{"formula": "BeCN2", "sg": "I-42d", "xc": "DFT-r2SCAN", "volume of the conventional unit cell [Å³]": 301.3, "number of formula units Z": 8}
{"formula": "TiCrC2", "sg": "R-3m", "xc": "DFT-r2SCAN", "volume of the conventional unit cell (hexagonal axes) [Å³]": 113.3, "number of atoms in the cell": 12}